When the (102) surface of Ag2BiO3 (Pnn2) is calculated with r2SCAN meta-GGA (remark: may be polar), the surface energy is 0.62 J/m². We ran r2SCAN meta-GGA on a (10-10)-oriented surface of Sn6AuPt2 (P-31m) (film thickness 17.3 Å) and found that its surface energy is 0.92 J/m². We ran r2SCAN+rVV10 on a (101)-oriented surface of SnMgCu2Te4 (I-4) and found that its surface energy is 0.51 J/m². We ran r2SCAN+rVV10 on a (01-12)-oriented surface of BiAl3In2Sb4 (R3m) (remark: may be polar) and found that its surface energy is 0.67 J/m². We ran r2SCAN+rVV10 on a (11-2)-oriented surface of Bi2Ba5O2 (C2/m) and found that its surface energy is 0.55 J/m². When a (10-10)-oriented surface of HCoO2 (R-3m) (film thickness 5.8 Å) is calculated with HSE06 hybrid DFT (remark: doubtful: it includes the strain energy of another functional's geometry), the surface energy is 3.12 J/m². When a (110)-oriented surface of Ir8Ti (I4/mmm) (film thickness 5.7 Å) is calculated with PET-OMat-S (machine-learned potential), the surface energy is 2.60 J/m². We ran r2SCAN meta-GGA on a (010)-oriented surface of VNbHf2N4 (Cm) (film thickness 7.8 Å) and found that its surface energy is 2.70 J/m². When the (121) surface of YAlS3 (Pnma) (ending in 3 S over S) is calculated with r2SCAN meta-GGA, the surface energy is 0.57 J/m². When a (110)-oriented surface of MoNb4Sb4 (I4/m) (terminated by Sb over Nb) is calculated with r2SCAN meta-GGA, the surface energy is 0.71 J/m². When the (331) surface of Heusler Co2MnSi (Fm-3m) is calculated with r2SCAN meta-GGA, the surface energy is 2.65 J/m². We ran r2SCAN meta-GGA on a (111)-oriented surface of FeTcTi2 (P4/mmm) and found that its surface energy is 2.49 J/m². When a (101)-oriented surface of VZrGe (I4/mmm) (terminated by a half-occupied layer of V over Zr) is calculated with r2SCAN meta-GGA, the surface energy is 2.49 J/m². We ran r2SCAN meta-GGA on a (010)-oriented surface of ZnCu2SiSSe3 (Cm) (film thickness 7.7 Å) and found that its surface energy is 0.55 J/m². We ran PET-MAD-S 1.6 (machine-learned potential) on the (100) surface of K2CuNbS4 (Fddd) (5.5 Å film) and found that its surface energy is 1.02 J/m². When a (110)-oriented surface of Au4Cu3Pd (P4/mmm) is calculated with r2SCAN meta-GGA, the surface energy is 1.30 J/m². We ran r2SCAN meta-GGA on a (11-1)-oriented surface of TaBiCaO5 (P21/c) and found that its surface energy is 0.81 J/m². When the (010) surface of KLiAgSbSe2S2 (C2) is calculated with r2SCAN+rVV10, the surface energy is 0.36 J/m². We ran r2SCAN meta-GGA on a (100)-oriented surface of Al5Si18C20PN4 (Pm) (remark: may be polar) and found that its surface energy is 3.35 J/m². We ran GGA-PBEsol on the (11-20) surface of RbGeVCl6 (P312) (9.8 Å film) and found that its surface energy is 0.17 J/m². When a (21-31)-oriented surface of CoVB (P-62m) is calculated with GGA-PBEsol, the surface energy is 3.49 J/m². When a (112)-oriented surface of ZrAgRbTeSe2 (Cmcm) is calculated with r2SCAN+rVV10, the surface energy is 0.48 J/m². When a (10-10)-oriented surface of CoRh2 (P-3m1) (film thickness 6.8 Å) is calculated with r2SCAN+rVV10, the surface energy is 2.78 J/m². We ran r2SCAN+rVV10 on a (001)-oriented surface of ordered CdTe0.25S0.75 (I-42m) and found that its surface energy is 0.62 J/m².